r2SCAN gives BiGdO6Sr2 (P21/c) an averaged Sr self-IFC of 103 N/m, an averaged Gd self-IFC of 236 N/m, an averaged Bi self-IFC of 475 N/m and an averaged O self-IFC of 146 N/m.

r²SCAN+U predicts that CaO6Si2V (C2/c) has an averaged Ca self-IFC of 125 N/m, an averaged V self-IFC of 246 N/m, an averaged Si self-IFC of 730 N/m and an averaged O self-IFC of 322 N/m.

r2SCAN predicts that LaO12Sc4Y3 (Pm) has an averaged La self-IFC of 214 N/m, an averaged Y self-IFC of 205 N/m, an averaged Sc self-IFC of 274 N/m and an averaged O self-IFC of 169 N/m.

r²SCAN+rVV10 predicts that Ba3BrGaS4 (Pnma) has an averaged Ba self-IFC of 65 N/m, an averaged Ga self-IFC of 209 N/m, an averaged S self-IFC of 103 N/m and an averaged Br self-IFC of 46 N/m.

r2SCAN predicts that zinc-blende ZnSe (F-43m) has an averaged Zn self-IFC of 99 N/m and an averaged Se self-IFC of 141 N/m.

r2SCAN predicts that EuLa2S4 (I-42d) has an averaged La self-IFC of 112 N/m, an averaged Eu self-IFC of 84 N/m and an averaged S self-IFC of 89 N/m.

r²SCAN+rVV10 predicts that HfIn3Se8Y3 (R-3m) has an averaged Y self-IFC of 123 N/m, an averaged In self-IFC of 23 N/m, an averaged Hf self-IFC of 139 N/m and an averaged Se self-IFC of 90 N/m.

r2SCAN gives weberite-type Na2O7Te2 an averaged Na self-IFC of 44 N/m, an averaged Te self-IFC of 720 N/m and an averaged O self-IFC of 238 N/m.

r²SCAN+U predicts that F8Ni2Pd (C2/m) has an averaged Ni self-IFC of 209 N/m, an averaged Pd self-IFC of 729 N/m and an averaged F self-IFC of 147 N/m.

r2SCAN predicts that CuGa3As2Se2 (P-4m2) has an averaged Cu self-IFC of 65 N/m, an averaged Ga self-IFC of 149 N/m, an averaged As self-IFC of 186 N/m and an averaged Se self-IFC of 139 N/m.

r²SCAN+rVV10 gives CdS2O3·2H2O (P21/c) an averaged Cd self-IFC of 111 N/m, an averaged H self-IFC of 269 N/m, an averaged S self-IFC of 613 N/m and an averaged O self-IFC of 445 N/m.

r²SCAN+U+rVV10 gives Al2TiCl8 (C2/c) an averaged Al self-IFC of 261 N/m, an averaged Ti self-IFC of 122 N/m and an averaged Cl self-IFC of 101 N/m.

r²SCAN+U predicts that CoMg2O8V2 (Cmce) has an averaged Mg self-IFC of 160 N/m, an averaged Co self-IFC of 168 N/m, an averaged V self-IFC of 763 N/m and an averaged O self-IFC of 245 N/m.

r2SCAN gives NbRhSn (F-43m) an averaged Nb self-IFC of 198 N/m, an averaged Rh self-IFC of 218 N/m and an averaged Sn self-IFC of 186 N/m.

r²SCAN+rVV10 predicts that AsGa (P42/mnm) has an averaged Ga self-IFC of 153 N/m and an averaged As self-IFC of 177 N/m.

r²SCAN+rVV10 predicts that C6H10S (C2/c) has an averaged C self-IFC of 774 N/m, an averaged H self-IFC of 222 N/m and an averaged S self-IFC of 258 N/m.